Calculated properties

crystal & symmetry & case & theory & adsorption energy of whole H2O in r2SCAN [eV] \\
\hline
cobalt iron nitride (Co$_2$FeN$_3$) & Imm2, no. 44 & (010)-oriented surface & DFT (r2SCAN) & -0.80 \\